Formula; Space group; Method; Result
RuAgZn2; P4/mmm; HSE06; cell volume V (4 atoms) 57.35 Å³
TaAgNiCu; I-4m2; PBEsol; cell volume V (Z = 2) 111.4 Å³
Mg₂ScAlO₅; #160; r²SCAN; "cell volume V (hexagonal axes, 27 atoms) 296.7 Å³; volume per atom 10.99 Å³"
Mg₂Ga; #155; r²SCAN; "cell volume V (hexagonal axes) 361.5 Å³; number of atoms in the cell 18"